orthorhombic Pt5Rh6Ru (Immm) by DFT-r2SCAN -> reflectivity at 450 nm 76 %, reflectivity at 550 nm 79 %, reflectivity at 633 nm 81 %, reflectivity at 650 nm 81 %